Computed values

compound; symmetry; system; functional; bulk modulus [GPa]
tetragonal CoPd3; P4/nmm, no. 129; with the lattice vectors of CoNi3; PET-OMat-S (machine-learned potential); 649